{"compound": "Fe14AlPb", "space_group": "#65", "method": "HSE06", "remark": "doubtful: the cell isn't fully relaxed", "volume of the unit cell (32 atoms) [Å³]": 430.6, "volume per atom [Å³]": 13.46}
{"compound": "Zr6SnSi2", "space_group": "#190", "method": "r2SCAN", "volume of the unit cell [Å³]": 376.0, "number of atoms in the cell": 18}
{"compound": "MgZn2SeTe2", "space_group": "#44", "method": "PBEsol", "volume of the unit cell (12 atoms) [Å³]": 330.1}
{"compound": "LaMoN3", "space_group": "#15", "method": "r2SCAN", "volume of the unit cell (Z = 8) [Å³]": 653.6}